According to DFT-PBEsol, tetragonal CdAg2Li (No. 123) has a volume of the unit cell of 66.02 Å³, a number of atoms in the cell of 4 and a volume per atom of 16.51 Å³.